First-principles data

compound; symmetry; case; theory; remark; result
wurtzite GaN; -; V_{Ga}–Zn_{Ga} pair; HSE06; "Zn_Ga–v_Ga(+1) can rearrange into a lower defect; the host may rearrange around Zn_Ga–v_Ga(+1); Zn_Ga–v_Ga can rearrange into a lower defect"; association energy (> 0 is attractive) for E_F at the VBM 1.60 eV
bixbyite In2O3; -; V_{O}–C_{O} pair; r²SCAN; "C_O–v_O(+8) may not be converged; the host may rearrange around C_O–v_O(+8); C_O(+6) may not be converged"; association energy (> 0 is attractive) for C_{O}⁶⁺ + V_{O}²⁺ -> (C_{O}-V_{O})⁸⁺ -2.77 eV
ordered Hf0.5Zr0.5O2; Pc, monoclinic; Y_{Zr}–Sr_{Hf} pair, atomically ordered alloy; r²SCAN; -; "association energy (> 0 is attractive) for Sr_{Hf}⁰ + Y_{Zr}⁻ -> (Sr_{Hf}-Y_{Zr})⁻ 0.09 eV; association energy (> 0 is attractive) for Sr_{Hf}²⁻ + Y_{Zr}⁻ -> (Sr_{Hf}-Y_{Zr})³⁻ -0.26 eV"
baddeleyite-type HfO2; -; Ta_{Hf}–C_{O} pair; HSE06; "the host may rearrange around C_O–Ta_Hf(+5); C_O–Ta_Hf(+5) may not be converged"; association energy (> 0 is attractive) for C_{O}⁴⁺ + Ta_{Hf}⁺ -> (C_{O}-Ta_{Hf})⁵⁺ -0.85 eV